Simulation summary

At the MS1 level, Co₄SbAs₃S₄ (space group P1) shows a cell volume V (12 atoms) of 179.1 Å³. At the r2SCANh level, NaZnAlN₂ (space group P4₂/m) shows a cell volume V (10 atoms) of 140.2 Å³. According to r2SCAN meta-GGA, LiYbSi₂O₆ (space group C2/c) has a cell volume V of 471.6 Å³ and a number of formula units Z of 4. At the TM level, KYO₂ (space group P6₃/mmc) shows a cell volume V of 127.8 Å³ and a number of formula units Z of 2. According to MS2, Tl₃CuNb₂Se₁₂ (space group P2₁/c) has a cell volume V of 1943 Å³ and a number of formula units Z of 4. At the DFT (PBEsol) level, RuB (space group I4₁md) shows a cell volume V (8 atoms) of 79.88 Å³. According to r2SCAN meta-GGA, cubic perovskite CsCdF3 (space group Pm-3m) has a cell volume V of 90.37 Å³ and a number of formula units Z of 1. According to r2SCAN meta-GGA, WMnP (space group Pnma) has a cell volume V (Z = 4) of 151.0 Å³ and a volume per atom of 12.58 Å³. According to r2SCAN meta-GGA, rock-salt MgO has a cell volume V of 74.32 Å³ and a number of atoms in the cell of 8. At the PBE0 level, BaMnF₄ (space group Cmc2₁) shows a cell volume V of 388.3 Å³ and a number of atoms in the cell of 24. According to r2SCAN meta-GGA, Co8Ge2B3 (space group Pmmn) has a cell volume V (26 atoms) of 256.1 Å³ and a volume per atom of 9.850 Å³. At the r2SCAN+rVV10 level, BaAs2S4 (space group P21/c) shows a cell volume V (56 atoms) of 1390 Å³ and a volume per atom of 24.82 Å³. At the r2SCAN+rVV10 level, BaSrMgSbAs (space group Cmc2₁) shows a cell volume V of 664.0 Å³ and a number of atoms in the cell of 20. According to DFT (PBEsol), CsNaCd₂As₂ (space group P3̄m1) has a cell volume V of 163.5 Å³ and a number of formula units Z of 1. According to PBE+U, Cs₂V₂Al₂O₇ (space group Cm) has a cell volume V of 516.1 Å³ and a number of formula units Z of 2. At the DFT (PBE) level, Sr₂TiRuO₆ (space group I4/m) shows a cell volume V of 244.7 Å³, a number of atoms in the cell of 20 and a volume per atom of 12.24 Å³.